LaTaO₄ [No. 88] / hybrid DFT (HSE06) / unit-cell volume (24 atoms) 338.8 Å³
Sc₃AlIn₂N₆ [No. 12] / vdW-DF2 / unit-cell volume 295.8 Å³ / number of formula units Z 2
PdZnIn₄ [No. 123] / DFT (r2SCAN) / unit-cell volume 134.7 Å³ / number of formula units Z 1
WSTe [P3m1] / BEEF-vdW / unit-cell volume 207.8 Å³ / number of atoms in the cell 9 / volume per atom 23.08 Å³
K₃P₂Cl₉ [No. 150] / DFT (PBE) / unit-cell volume 469.4 Å³ / number of formula units Z 1
RbIn₂SbO₆ [No. 1] / DFT (r2SCAN) / unit-cell volume (Z = 1) 181.8 Å³
alpha-AgGaO₂ / PET-OMat-S (machine-learned potential) / unit-cell volume (hexagonal axes, Z = 3) 150.1 Å³
Co₃Al [No. 225] / SevenNet-l3i5 (machine-learned potential) / unit-cell volume (16 atoms) 180.4 Å³
FeMn3 [Pmmm] / PET-OMat-S (machine-learned potential) / unit-cell volume (Z = 1) 44.90 Å³ / volume per atom 11.22 Å³
YTaN₂O [No. 99] / hybrid DFT (HSE06) / unit-cell volume 70.01 Å³ / number of atoms in the cell 5
SnO [No. 186] / DFT (LDA) / unit-cell volume (4 atoms) 76.65 Å³ / volume per atom 19.16 Å³
TaNb5Pt2 [P-4m2] / DFT (r2SCAN) / unit-cell volume 138.2 Å³ / number of formula units Z 1 / volume per atom 17.27 Å³
fluorite-type CoSi2 [Fm-3m] / DFT (r2SCAN) / unit-cell volume 151.6 Å³ / number of formula units Z 4 / volume per atom 12.63 Å³
InAl₃N₂As₂ [No. 156] / DFT (PBEsol) / unit-cell volume 139.6 Å³ / number of atoms in the cell 8
Cs2ZrI6 [Fm-3m] / PET-MAD-S 1.6+D3(BJ) (machine-learned potential) / unit-cell volume 1546 Å³ / number of atoms in the cell 36
GeAsTe₃ [No. 148] / r²SCAN+rVV10 / unit-cell volume (hexagonal axes) 903.6 Å³ / number of atoms in the cell 30
cubic perovskite BaTiO₃ / PBE+U / unit-cell volume (5 atoms) 66.03 Å³ / volume per atom 13.21 Å³
PbSiS₂Se₂ [No. 5] / DFT (PBEsol) / unit-cell volume 323.2 Å³ / number of formula units Z 2 / volume per atom 26.93 Å³
β1-K₂UF₆ / SevenNet-0 (machine-learned potential) / unit-cell volume (Z = 1) 144.6 Å³
Bi4SnTe4 [P-3m1] / optB86b-vdW / unit-cell volume 308.1 Å³ / number of atoms in the cell 9
B2 TmZn / DFT (LDA) / unit-cell volume (Z = 1) 39.56 Å³
Au₂Ge [No. 227] / DFT (r2SCAN) / unit-cell volume (Z = 8) 471.9 Å³
ScCo₂Ge₂ [No. 139] / DFT (r2SCAN) / unit-cell volume (Z = 2) 145.8 Å³ / volume per atom 14.58 Å³
La₂NiO₄ [No. 69] / revPBE (remark: doubtful) / unit-cell volume 413.3 Å³ / number of atoms in the cell 28 / volume per atom 14.76 Å³
AgPbInS₃ [No. 8] / HISS+SOC / unit-cell volume 324.0 Å³ / number of atoms in the cell 12
Ca2SiSe5 [Cm] / DFT (PBEsol) / unit-cell volume 407.4 Å³ / number of atoms in the cell 16 / volume per atom 25.46 Å³
LaNdGeS [No. 119] / r²SCAN+rVV10 / unit-cell volume 431.4 Å³ / number of atoms in the cell 16
AgMgCuSe₂ [No. 13] / DFT (PBEsol) / unit-cell volume (10 atoms) 211.7 Å³
SrLuPt2Ga2 [P-3m1] / MACE-MPA-0 (machine-learned potential) / unit-cell volume (Z = 1) 131.4 Å³ / volume per atom 21.91 Å³
Ti₂MoB₆ [No. 191] / MACE-MPA-0 (machine-learned potential) / unit-cell volume (9 atoms) 77.61 Å³
Pb₄H₈N₂S₂ [No. 15] / r²SCAN+rVV10+SOC / unit-cell volume (64 atoms) 1026 Å³ / volume per atom 16.04 Å³
Y₂AlN₃ [No. 71] / DFT (PBEsol) / unit-cell volume 150.5 Å³ / number of formula units Z 2